DFT results

compound	symmetry	functional	closest Sc–Zn contact distance [Å]	closest Y–Zn contact distance [Å]	closest Y–Sc contact distance [Å]
tetragonal Y₂ScZn intermetallic	P4mm, No. 99	r2SCAN	2.88	3.12	3.39